DFT results

NbRuCoGa (space group F-43m), on the lattice of NbRuCoAl
functional: r²SCAN
elastic stiffness constant C12: 187.9 GPa
elastic stiffness constant C44: 112.8 GPa
maximum site-projected spin moment: 1.189 μ_B
Poisson's ratio ν_H in the Hill approximation: 0.340
longitudinal sound speed in the polycrystalline material: 5.795 km/s
polycrystalline shear wave velocity: 2.852 km/s

RhTaO4 (space group Pbcn, no. 60)
functional: HSEsol
E_f: -2.14 eV atom⁻¹

Bi2NiO6 (space group Pnnm, no. 58), evaluated at temperature T = 600 K
functional: r2SCAN+U
phonon thermal conductivity: 5.9 W m⁻¹ K⁻¹
lattice thermal conductivity κ_pure of isotopically pure material: 5.9 W m⁻¹ K⁻¹
lattice thermal conductivity of a polycrystal with 100 nm grains: 4.0 W m⁻¹ K⁻¹
lattice thermal diffusivity α_L: 2.0 mm²/s
C_V/V: 2.95 MJ/(m³ K)
heat-capacity-weighted phonon–phonon linewidth in per cent of frequency: 2.6

V2MoRh3 (space group P4/mmm, no. 123)
functional: r²SCAN
imaginary dielectric function ε_2 (interband only) at 3 eV: 25
imaginary dielectric function ε_2 (interband only) at 5 eV: 9.3

DyRuAsO (space group P4/nmm, no. 129)
functional: r²SCAN
lightness (L*): 74
a* (CIELAB colour): -5
CIELAB b* (+ yellow, − blue): 6
C*_ab: 7

Ca4TeSeF4 (space group Cmmm, no. 65), (001)-plane biaxial strain: +3%, cell clamped out of plane
functional: r²SCAN
lowest zone-center optical phonon frequency (negative if imaginary): 45.52 cm⁻¹

rutile ZnF2 (space group P42/mnm)
functional: HSE06
computed energy band gap: 6.16 eV
experimental value: band gap = 7.0 eV

HgPuI3 (space group P-1, no. 2)
functional: r2SCAN+rVV10 shifted to the HSE06 gap
n(589 nm) at 23° from the a axis: 1.77
index of refraction at 589 nm for light polarized 36° from the c-axis: 1.88
index of refraction at 62° to the b-axis for a wavelength of 589 nm: 2.15